Q: What does r2SCAN+U give for MgMnFeO4 (P4122)?
A: The electron density of states mass is 0.58 m_e, the effective density of conduction states at 300 K is 1.1e+19 per cm³, the distance to the next conduction band of its spin is 0.12 eV, the distance to the conduction bottom of the other spin is 2.25 eV, the hole mass is 3.8 m_e and the hole density of states mass is 3.1 m_e.

Task: estimate the DFT-r2SCAN result for Sr2(CN2)BrCl (Cm).
Answer: electron density of states mass 0.47 m_e, effective density of conduction states at 300 K 8.1e+18 per cm³, distance to the next conduction band 0.63 eV, hole mass 3.0 m_e, hole density of states mass 5.4 m_e and effective density of valence states at 300 K 3.1e+20 per cm³

Q: What does DFT-r2SCAN give for Ba3Zn3(TeO6)(PO4)2 (P321)?
A: The electron density of states mass is 0.53 m_e, the effective density of conduction states at 300 K is 9.6e+18 per cm³, the distance to the next conduction band is 1.80 eV, the hole mass is 4.4 m_e, the hole density of states mass is 6.7 m_e and the effective density of valence states at 300 K is 4.3e+20 per cm³.

Q: What does DFT-r2SCAN give for Bi2O3 (Pbcn)?
A: The electron density of states mass is 0.61 m_e, the effective density of conduction states at 300 K is 1.2e+19 per cm³, the distance to the next conduction band is 0.39 eV, the hole mass is 1.8 m_e, the hole density of states mass is 3.5 m_e and the effective density of valence states at 300 K is 1.6e+20 per cm³.